Computed values

compound & symmetry & method & result \\
\hline
orthorhombic Y₂TiIn₂ & Immm & SevenNet-l3i5 (machine-learned potential) & unit-cell volume (10 atoms) 261.8 Å³ \\
monoclinic Hf₄Se₇S & Cm & BEEF-vdW & unit-cell volume 656.8 Å³; number of formula units Z 2 \\
rhombohedral YIn₂O₂ & R3̄m & DFT (r2SCAN) & unit-cell volume (hexagonal axes, Z = 3) 302.7 Å³; volume per atom 20.18 Å³ \\
orthorhombic CuScSnSe₃ & Pnma & DFT (r2SCAN) & unit-cell volume 570.0 Å³; number of atoms in the cell 24 \\
CaCu5-type SrCu₅ & - & DFT (PBEsol) & unit-cell volume (Z = 1) 91.90 Å³ \\
tetragonal Ba₂AsH & P4/nmm & hybrid DFT (HSE06) & unit-cell volume 229.2 Å³; number of atoms in the cell 8; volume per atom 28.65 Å³ \\
orthorhombic Cs₄Cl₃Br & Pmmm & MACE-MPA-0 (machine-learned potential) & unit-cell volume 306.6 Å³; number of formula units Z 1 \\
monoclinic SnGeSSe₃ & Pm & rev-vdW-DF2 & unit-cell volume 290.7 Å³; number of formula units Z 2 \\
PtAu & R-3m & DFT (PBEsol) & unit-cell volume (hexagonal axes) 96.56 Å³; number of atoms in the cell 6 \\
tetragonal Sc₂MgGa₂ & P4/mbm & DFT (PBE) & unit-cell volume 201.5 Å³; number of formula units Z 2 \\
C15 ZrFe₂ & - & DFT (PBE) & unit-cell volume (Z = 8) 347.3 Å³ \\
cubic LaMgAl₄ & F4̄3m & HSE12s & unit-cell volume (Z = 4) 502.2 Å³ \\